Calculated properties

hexagonal Fe3Ni13 (P-6m2, hexagonal) by r2SCAN → net moment 18.35 μB per formula unit
CeB6 (Pm-3m) by r2SCAN (remark: other calculations of this phase find no net moment) → net magnetic moment per formula unit 1.02 μB
tetragonal TlCu2GaTe4 (I-4, tetragonal) by r2SCAN → magnetic moment 0.00 μB per formula unit
orthorhombic Ag2NiSnS4 (Fmm2, orthorhombic) by optB86b-vdW → magnetic moment 0.00 μB per formula unit
orthorhombic AuMn2TiO4 (Pmmm, orthorhombic) by PBEsol (remark: another spin order may be lower) → total magnetic moment 9.33 μB/formula unit
PbHfSe3 (Pnma) by r2SCAN+rVV10 → net magnetic moment 0.00 μB per formula unit
hexagonal CrWN2 (P-6m2, hexagonal) by LDA → net moment per formula unit 0.00 μB
tetragonal BaSrBe4N4 (I4/mcm, tetragonal) by r2SCAN+rVV10 → total spin moment 0.00 μB per formula unit
monoclinic Ca2PtSi2 (C2/m, monoclinic) by r2SCAN → total magnetic moment 0.00 μB/formula unit
RaBaTi2S6 (P3m1) by r2SCAN → total spin moment per formula unit 0.00 μB
CsCl-type CoSi by PBE (remark: doubtful) → magnetic moment 0.61 μB/formula unit
rhombohedral NiSnF6 (R-3, rhombohedral) by N12-SX (remark: other calculations of this phase find no net moment) → magnetic moment 2.0 μB per formula unit
orthorhombic Y2V2AlSb (Amm2, orthorhombic) by PBEsol (remark: not the ground state) → magnetic moment 3.22 μB per formula unit
orthorhombic Cs2PtAs2 (Cmcm, orthorhombic) by r2SCAN → total magnetic moment per formula unit 0.00 μB
Sc2RuGa (Fm-3m) by r2SCAN → net magnetic moment 0.00 μB/formula unit
hexagonal Zn2Ga2O5 (P63/mmc, hexagonal) by r2SCAN → total magnetic moment 0.00 μB per formula unit